r2SCAN meta-GGA predicts that Pd6Zn2Si (P-62m, hexagonal) has a shear modulus of 32.3 GPa, a Young's modulus of 90.8 GPa, a Poisson ratio of 0.41, a density of 10.3 g/cm³, a hydrostatic bulk modulus of 159 GPa and a universal anisotropy index of 2.0.